Computed values

AlWO3 (space group R-3) | r2SCAN | calculated VBM–CBM gap: 0.51 eV